Computed values

BaGeSi [P-6m2]; PET-OMat-S (machine-learned potential); conventional cell volume (3 atoms): 81.93 Å³
CdSrRb2Sb2 [P-4m2]; vdW-DF3-opt2; conventional cell volume: 228.2 Å³; number of formula units Z: 1
HfS3 [P21/m]; LDA+U; conventional cell volume: 153.9 Å³; number of atoms in the cell: 8; volume per atom: 19.24 Å³
Pb2TlSe3 [P-3m1]; r²SCAN+rVV10; conventional cell volume: 169.9 Å³; number of atoms in the cell: 6; volume per atom: 28.32 Å³
MnC6N2H4Br2 [P2_1]; r²SCAN+rVV10; conventional cell volume (30 atoms): 437.4 Å³
AlCu2BiS4 [I-42m]; r2SCAN; conventional cell volume (16 atoms): 336.3 Å³; volume per atom: 21.02 Å³
RbH2I2Br [Imm2]; r²SCAN+rVV10; conventional cell volume (Z = 2): 434.2 Å³
AlAs; PET-MAD-S 1.6+D3(BJ) (machine-learned potential); conventional cell volume: 180.7 Å³; number of atoms in the cell: 8; volume per atom: 22.58 Å³
TaBiSr2O6 [R3]; PBE; conventional cell volume (hexagonal axes, 30 atoms): 468.3 Å³; volume per atom: 15.61 Å³
half-Heusler NiTiSb; AM05; conventional cell volume: 202.0 Å³; number of formula units Z: 4; volume per atom: 16.83 Å³
Al2GaInN4 [P-42m]; LDA; conventional cell volume: 92.70 Å³; number of atoms in the cell: 8
Ge5Si3 [P3m1]; PBEsol; conventional cell volume: 174.2 Å³; number of formula units Z: 1
Zn4PtAu2 [R-3m]; r2SCAN; conventional cell volume (hexagonal axes, Z = 3): 340.4 Å³; volume per atom: 16.21 Å³
K2TlGdI6 [P21/c]; r2SCAN; conventional cell volume: 894.2 Å³; number of formula units Z: 2; volume per atom: 44.71 Å³
NiCu [C2/m]; MEAM (force field); conventional cell volume (Z = 4): 90.78 Å³
Ga6AsP2Sb3 [P31m]; r2SCAN; conventional cell volume (Z = 1): 298.1 Å³
RhCo4Ta3 [Cmmm]; r²SCAN+rVV10; conventional cell volume: 211.6 Å³; number of formula units Z: 2
MoNbGe4 [C2/m]; HSE06; conventional cell volume (Z = 2): 185.3 Å³; volume per atom: 15.44 Å³
IrY5LaSe2 [Amm2]; r2SCAN; conventional cell volume (Z = 2): 462.5 Å³; volume per atom: 25.69 Å³
Cu4Au5 [I4/mmm]; HSE06 (remark: doubtful: it relaxed to a cell whose proportions differ from the given one's by over 8%); conventional cell volume (Z = 2): 273.8 Å³
Y5BiP4 [R-3m]; r2SCAN; conventional cell volume (hexagonal axes, Z = 3): 732.0 Å³; volume per atom: 24.40 Å³
ZnHgBe2S4 [P3m1]; HSE06; conventional cell volume: 146.3 Å³; number of formula units Z: 1
Ga2NAs [P-4m2]; MACE-MPA-0 (machine-learned potential) (remark: doubtful: it relaxed to a cell whose proportions differ from the given one's by over 8%); conventional cell volume (4 atoms): 68.24 Å³
GaIn4P2As3 [R3m]; PBE; conventional cell volume (hexagonal axes): 814.7 Å³; number of formula units Z: 3